DFT results

r²SCAN with HSE06 band edges gives H at an interstitial site in hexagonal YF3 (space group P6_3/m, #176) a trap level E_t − E_v (+1/0) of 6.60 eV, a trap depth E_c − E_t (+1/0) of 3.83 eV, a trap level E_t − E_v (0/−1) of 7.33 eV and a trap depth E_c − E_t (0/−1) of 3.10 eV.
r²SCAN with HSE06 band edges gives a B vacancy in rhombohedral ScIn(BO3)2 (space group R-3, #148) a trap level E_t − E_v (+2/+1) of 1.21 eV, a trap depth E_c − E_t (+2/+1) of 4.76 eV, a trap level E_t − E_v (+1/−1) of 2.51 eV, a trap depth E_c − E_t (+1/−1) of 3.47 eV, a trap level E_t − E_v (−1/−2) of 2.75 eV and a trap depth E_c − E_t (−1/−2) of 3.22 eV.
DFT-HSE06 gives a N vacancy in hexagonal MgNH (space group P6/m, #175) (site 6j at 0.14 0.63 0) (remark: further charges may be stable) a trap level E_t − E_v (+1/0) of 3.39 eV and a trap depth E_c − E_t (+1/0) of 0.12 eV.
PBE0 predicts that a pair made of La replacing Al and Y replacing Al in alpha-Al2O3 has a trap level E_t − E_v (+2/+1) of 0.83 eV, a trap level E_t − E_v (+1/0) of 1.32 eV and a trap level E_t − E_v (0/−1) of 8.33 eV.